{"formula": "PbNiTeO6", "sg": "P-31c", "xc": "HSE06", "calculated minimum direct band gap [eV]": 2.63, "calculated band gap with SOC [eV]": 2.36}
{"formula": "monoclinic Mn2VO9", "sg": "No. 4", "xc": "r2SCAN+U+rVV10 and HSE06", "remark": "signs depend on the cell's orientation", "piezoelectric strain constant d14 [pC/N]": 0.2, "piezoelectric strain constant d16 [pC/N]": 23.8, "piezoelectric strain constant d21 [pC/N]": -1.3, "piezoelectric strain constant d22 [pC/N]": 9.0, "piezoelectric strain constant d23 [pC/N]": 1.6, "piezoelectric strain constant d25 [pC/N]": 0.1}
{"formula": "tetragonal NaLiSeO4", "sg": "No. 82", "xc": "HSE06", "length of lattice vector a [Å]": 5.237, "unit cell dimension c [Å]": 7.665, "calculated density [g/cm3]": 2.731, "⟨dNN⟩ [Å]": 1.788}
{"formula": "orthorhombic CoPt", "sg": "No. 63", "xc": "r²SCAN", "⟨ε2^inter⟩ (800–2500 nm)": 48}